{"formula": "Sc(10-10)/ML WSe2", "xc": "r2SCAN+rVV10 with HSE06 band edges", "remark": "the sheet didn't stay whole; this method failed a lab check: a barrier's change between two contacts, against spectra", "electron barrier [eV]": 0.83, "hole barrier [eV]": 0.919}
{"formula": "CoN2Se2", "sg": "C2/m, No. 12", "xc": "r2SCAN+rVV10", "field gradient Vzz (Co) [×10²¹ V/m²]": -1.31, "field gradient's asymmetry (Co)": 0.01, "quadrupole coupling size (Co) [MHz]": 13.3, "highest NQR line (Co) [MHz]": 2.86, "field gradient Vzz (N) [×10²¹ V/m²]": -11.5, "field gradient's asymmetry (N)": 0.01}
{"formula": "intermetallic Sr2ZnIn3", "sg": "Cm, No. 8", "xc": "r2SCAN", "volume [Å³/atom]": 28.1}
{"formula": "YSi3N5", "sg": "P212121, No. 19", "case": "N vacancy, at (0.18, 0.7, 0.7), Wyckoff 4a", "xc": "DD-RSH-CAM", "remark": "further charges may be stable", "transition level above valence band (+3/+1) [eV]": 1.85, "transition level below conduction band (+3/+1) [eV]": 4.05, "transition level above valence band (+1/-1) [eV]": 4.09, "transition level below conduction band (+1/-1) [eV]": 1.81, "transition level above valence band (-1/-3) [eV]": 5.32, "transition level below conduction band (-1/-3) [eV]": 0.58}